Simulation summary

* cubic RhTcSc2 (Fm-3m, no. 225): r2SCAN unit-cell volume 265.8 Å³, number of atoms in the cell 16
* TaC (F-43m): PBEsol unit-cell volume 110.1 Å³, number of formula units Z 4
* Ba2GaSbO6 (Fm-3m): HSE06 unit-cell volume (40 atoms) 520.0 Å³, volume per atom 13.00 Å³
* tetragonal RuCoGeSi (P4mm, no. 99): LDA unit-cell volume 49.94 Å³, number of formula units Z 1